Calculated properties

| Formula | Symmetry | Functional | Remark | Result |
|---|---|---|---|---|
| trigonal InCrMo2O8 | P-3m1 | r²SCAN+U | - | magnetic moment 0.00 μB/formula unit |
| cubic ScPtAs | F-43m | DFT (r2SCAN) | - | magnetic moment 0.00 μB/formula unit |
| Cd3Ga2Si2As2P2S4 | P2 | DFT (r2SCAN) | - | total spin moment 0.00 μB per formula unit |
| cubic Co3Fe | Pm-3m | TPSS | - | total spin moment 7.50 μB/formula unit |
| alpha-SrSiO3 | C2/c | hybrid DFT (HSE06) | - | magnetic moment 0.00 μB/formula unit |
| Ti4Mn2N | Fd-3m | DFT (r2SCAN) | - | total spin moment per formula unit 2.63 μB |
| hexagonal LiMn4GaSe6 | P63 | DFT (r2SCAN) | - | total magnetic moment 0.00 μB per formula unit |
| tetragonal Rh2CoSn | I4/mmm | DFT (r2SCAN) | - | magnetic moment 2.8 μB per formula unit |
| cubic TaFeRhGa | F-43m | DFT (r2SCAN) | - | net moment 0.00 μB/formula unit |
| orthorhombic TiSeS | Pnma | r²SCAN+rVV10 | - | total moment μ_tot 0.00 μB per formula unit |
| monoclinic Fe3TeI4 | Pc | r²SCAN+U+rVV10 | - | magnetic moment 0.00 μB/formula unit |
| scheelite-type strontium molybdate | I41/a | r²SCAN+rVV10 | - | total magnetic moment 0.00 μB per formula unit |
| triclinic TaNb38O40 | P1 | DFT (r2SCAN) | - | magnetic moment 0.00 μB/formula unit |
| rhombohedral silver(I) chloride | R3m | DFT (r2SCAN) | - | total spin moment 0.00 μB per formula unit |
| monoclinic MnCo2NiB2 | Cm | LAK | another spin order may be lower | total spin moment 6.81 μB/formula unit |
| rhombohedral ZnAs2Cl2 | R-3m | r²SCAN+D4 | - | magnetic moment per formula unit 0.00 μB |
| monoclinic CrAu5 | C2/m | mTASK | - | total magnetic moment 0.00 μB/formula unit |
| α-lead(IV) oxide | - | r²SCANh | - | magnetic moment per formula unit 0.00 μB |
| CaCo2As2 | I4/mmm | hybrid DFT (HSE06) | - | magnetic moment 1.92 μB per formula unit |
| MnNi7 | Fm-3m | DFT-PBEsol | - | net moment per formula unit 7.72 μB |
| orthorhombic FeGa | Cmcm | DFT (r2SCAN) | not the ground state | net moment 2.33 μB/formula unit |
| orthorhombic tin(II) fluoride | - | DFT (r2SCAN) | - | net magnetic moment 0.00 μB per formula unit |
| Na2MoWIn4F12 | I4/mmm | hybrid DFT (HSE06) | doubtful: a missing or small moment may come from starting with too little spin, or none; another spin order may be lower | total spin moment 2.0 μB/formula unit |
| ThZrO4 | Fd-3m | DFT (r2SCAN) | - | net moment 0.00 μB/formula unit |